Calculated properties

compound; symmetry; case; theory; remark; result
CaSc3Pd8; R3m; -; r2SCAN; -; "number of 3d electrons per scandium atom in filled states 1.7; mean energy of the filled scandium 3d states measured from the Fermi level -2.24 eV; number of 4d electrons per palladium atom in filled states 9.3; mean energy of the filled palladium 4d states measured from the Fermi level -3.17 eV"
MnRu2Co3; C2/m; -; PBEsol; doubtful; mean Ru-site bond distance (CN = 8) 2.508 Å
zinc pyrosulfate; P-1; mobile holes (h⁺); HSE06 + SOC; The holes are so heavy that they may hop rather than move in bands, which the calculation assumes; "thermoelectric power at 600 K and a carrier density of 1e+18 cm⁻³ 779 μV/K; thermoelectric power at 600 K and a carrier density of 1e+19 cm⁻³ 581 μV/K; thermoelectric power at 600 K and a carrier density of 1e+20 cm⁻³ 382 μV/K; thermoelectric power at 600 K and a carrier density of 1e+21 cm⁻³ 183 μV/K"
Ti4NiGaN2; P-6m2; -; r2SCAN; -; volume 12.3 Å³/atom